DFT results

* Ca2FeMo3O12 in I41/a, element: Fe: harmonic phonons (r2SCAN+U, with PBEsol+U's Born charges) RMS displacement of Fe along one axis at 0 K (r2SCAN+U) 0.0522 Å, RMS displacement of Fe along one axis at 298 K (r2SCAN+U) 0.110 Å